First-principles data

WVC [I-4m2] by r2SCAN → volume per atom 11.8 Å^3/atom